Simulation summary

[r2SCAN] Ag4CuI5 [I-4]: clamped-ion permittivity ε∞ computed with the r2SCAN functional = 4.97
[r2SCAN] GaAlO3 [Pna21]: clamped-ion permittivity ε∞ computed with the r2SCAN functional = 3.43
[r2SCAN] Au2O(SeO3)2 [Pba2]: clamped-ion permittivity ε∞ computed with the r2SCAN functional = 5.09
[r2SCAN] spinel ZnSc2O4: clamped-ion permittivity ε∞ computed with the r2SCAN functional = 4.15
[r2SCAN] rhombohedral ordered MgSe0.2S0.8 [R-3m, No. 166]: clamped-ion permittivity ε∞ computed with the r2SCAN functional = 5.08
[r2SCAN] orthorhombic Mg2AsN3 [Cmc21, No. 36]: clamped-ion permittivity ε∞ computed with the r2SCAN functional = 4.40